Computed values

CrPd4Au4 intermetallic in I4/mmm, tetragonal; AM05 (remark: not the ground state); magnetic moment per formula unit: 3.69 μB
UHfNb2C4 (uranium hafnium niobium carbide) in R3m, rhombohedral; r2SCAN meta-GGA (remark: the magnetic order is undecided); magnetic moment per formula unit: 1.43 μB
Nb2N3 (niobium nitride) in R-3c, rhombohedral; r2SCAN meta-GGA; magnetic moment per formula unit: 0.00 μB
Mg2VO3 (magnesium vanadium oxide) in P-3m1, trigonal; r2SCAN+U; magnetic moment per formula unit: 0.00 μB
Rh4SbTe3 in Pm, monoclinic; r2SCAN meta-GGA; magnetic moment per formula unit: 0.00 μB
CaAu2 intermetallic in Imma, orthorhombic; r2SCAN+rVV10; magnetic moment per formula unit: 0.00 μB
PaO in Fm-3m; r2SCAN meta-GGA; magnetic moment per formula unit: 0.5 μB
Lu4Na2Si8PN17 in P1, triclinic; r2SCAN meta-GGA; magnetic moment per formula unit: 0.00 μB